Calculated properties

r2SCAN+rVV10 predicts that tetragonal ZrSiSe (001) deposited on fcc Cu (100) has an ideal work of separation of 1.27 J m-2, a shortest distance across the interface of 2.48 angstrom and a contact potential across the interface of 0.247 eV.
r2SCAN+rVV10 predicts that trigonal BaMg2P2 (0001) deposited on rhombohedral CaCN2 (01-12) has an ideal work of separation of 0.873 J m-2, a shortest distance across the interface of 2.13 angstrom and an interfacial dipole of 0.839 eV.